{"formula": "Sc6PtSeS", "sg": "No. 174", "xc": "MS0", "conventional cell volume (Z = 1) [Å³]": 178.8, "volume per atom [Å³]": 19.87}
{"formula": "SnSiP2", "sg": "No. 122", "xc": "HISS", "volume of the unit cell [Å³]": 341.5, "number of formula units Z": 4, "volume per atom [Å³]": 21.34}
{"formula": "Ta4C3", "sg": "No. 12", "xc": "r²SCAN", "unit cell volume (14 atoms) [Å³]": 172.6, "volume per atom [Å³]": 12.33}
{"formula": "TiPt5Au3", "sg": "No. 44", "xc": "GGA-PBEsol", "cell volume (18 atoms) [Å³]": 280.2}
{"formula": "NiAsS", "sg": "No. 31", "xc": "r²SCAN", "volume of the conventional unit cell (Z = 2) [Å³]": 94.62}
{"formula": "TiTa2W6", "sg": "No. 162", "xc": "EAM (force field)", "unit cell volume [Å³]": 148.8, "number of formula units Z": 1}
{"formula": "BiSb3SeTe5", "sg": "Cm", "xc": "MACE-MPA-0+D3(BJ) (machine-learned potential)", "unit cell volume (20 atoms) [Å³]": 607.3}
{"formula": "LaMn2CAs", "sg": "Cmcm", "xc": "r²SCAN", "unit cell volume (Z = 4) [Å³]": 342.4}